First-principles data

GGA-PBEsol gives WMo2CrC4 (Cm) a unit cell volume (32 atoms) of 311.8 Å³. r²SCAN predicts that Ti2NbBi (P4/mmm) has a unit cell volume of 75.76 Å³, a number of atoms in the cell of 4 and a volume per atom of 18.94 Å³. SevenNet-l3i5 (machine-learned potential) predicts that Pb2ZrHfO6 (Cm) has a unit cell volume of 299.3 Å³ and a number of atoms in the cell of 20. GGA-PBEsol predicts that L12 TaIr3 (Pm-3m) has a unit cell volume (4 atoms) of 58.56 Å³ and a volume per atom of 14.64 Å³. vdW-DF3-opt2 predicts that hafnium oxide (C2/m) has a unit cell volume of 347.1 Å³ and a number of formula units Z of 8. r²SCAN gives zirconium disilicide (Pnma) a unit cell volume (Z = 4) of 204.1 Å³. r²SCAN gives Co3Be2Si (Immm) a unit cell volume of 217.4 Å³, a number of atoms in the cell of 24 and a volume per atom of 9.060 Å³. PET-OMat-S (machine-learned potential) gives CuRuMoNi (F-43m) a unit cell volume (16 atoms) of 211.6 Å³. PET-OMat-S (machine-learned potential) gives EuCoRh4P2 (Immm) a unit cell volume of 242.4 Å³, a number of atoms in the cell of 16 and a volume per atom of 15.15 Å³. r²SCAN predicts that HoPd6Cu6 (Immm) has a unit cell volume (26 atoms) of 367.9 Å³. PET-MAD-S 1.6 (machine-learned potential) predicts that In8N2SbPAs4 (P1) has a unit cell volume of 401.7 Å³, a number of formula units Z of 1 and a volume per atom of 25.11 Å³. r²SCAN gives YAuSi (P-6m2) a unit cell volume (Z = 1) of 62.34 Å³. r²SCAN predicts that AgPbSeI (P3m1) has a unit cell volume of 134.3 Å³, a number of atoms in the cell of 4 and a volume per atom of 33.57 Å³. GGA-PBEsol gives MgZrZnSn (P-1) a unit cell volume (Z = 1) of 76.44 Å³. PET-OMat-S (machine-learned potential) predicts that PdZn3 (Pm-3m) has a unit cell volume of 57.94 Å³ and a number of atoms in the cell of 4. GGA-PBEsol predicts that TaW2Mo (C2/m) has a unit cell volume of 127.9 Å³, a number of atoms in the cell of 8 and a volume per atom of 15.98 Å³. MACE-MPA-0 (machine-learned potential) predicts that SnGeSi4N8 (Pm) has a unit cell volume of 165.8 Å³ and a number of formula units Z of 1. SevenNet-l3i5 (machine-learned potential) predicts that ZnAuAlO4 (R3m) has a unit cell volume (hexagonal axes, Z = 3) of 246.6 Å³. r2SCAN+D3(BJ)-ATM gives Cu2CdSiSe4 (I-42m) a unit cell volume of 353.6 Å³ and a number of atoms in the cell of 16. LDA gives NaCl-type tin selenide a unit cell volume of 204.6 Å³, a number of formula units Z of 4 and a volume per atom of 25.58 Å³. r²SCAN predicts that Sc5Si4 (C2/m) has a unit cell volume (Z = 2) of 337.8 Å³. r²SCAN predicts that ZrCoSi (Pnma) has a unit cell volume (12 atoms) of 177.2 Å³. r2SCAN+U predicts that MnFe2Sb2(PO4)6 (R-3) has a unit cell volume (hexagonal axes) of 1322 Å³ and a number of formula units Z of 3. PET-MAD-S 1.6 (machine-learned potential) predicts that WMoO6 (P21) (remark: doubtful: this method may have relaxed the cell to another structure than the given one) has a unit cell volume of 219.0 Å³, a number of atoms in the cell of 16 and a volume per atom of 13.69 Å³. r²SCAN gives Ti4Mg3 (P6/mmm) a unit cell volume of 131.0 Å³ and a number of atoms in the cell of 7. EAM (force field) gives Pt5Ni (Pm) a unit cell volume (6 atoms) of 86.55 Å³. r2SCAN+U gives Ra2Cr2Ti4O13 (C2/m) a unit cell volume (42 atoms) of 541.0 Å³. PET-MAD-S 1.6 (machine-learned potential) predicts that GaSb4As5 (Cm) has a unit cell volume (Z = 2) of 676.8 Å³. SCAN gives zinc-blende GaN (F-43m) a unit cell volume (Z = 4) of 93.67 Å³ and a volume per atom of 11.71 Å³. r²SCAN gives BaHg2Ga3 (P6/mmm) a unit cell volume (6 atoms) of 145.1 Å³. r²SCAN predicts that BaCdTe2 (P63mc) has a unit cell volume (8 atoms) of 323.8 Å³ and a volume per atom of 40.48 Å³. PBEsol+D3 predicts that rhombohedral LaAlO3 (R-3c) has a unit cell volume (hexagonal axes) of 321.1 Å³ and a number of atoms in the cell of 30.